First-principles data

| compound | theory | E(NaCl-type) − E(this structure) [meV atom⁻¹] |
|---|---|---|
| 2H-gallium phosphide | r²SCAN+rVV10 | 454 |